Calculated properties

When pyrochlore Pt₂In₂O₇ is calculated with r²SCAN, the cell volume V is 997.9 Å³ and the number of formula units Z is 8.
When HfZrSi2 (Pmc21) is calculated with PBE, the unit cell volume is 139.7 Å³ and the number of formula units Z is 2.
We ran r²SCAN on Bi2 Mn4 Si1 (I4/mcm, No. 140) and found that its unit cell volume is 535.4 Å³ and its number of formula units Z is 4.
When Fe4 Li4 S4 Se1 Te3 (P3m1, No. 156) is calculated with PBE, the unit cell volume is 316.7 Å³ and the number of formula units Z is 1.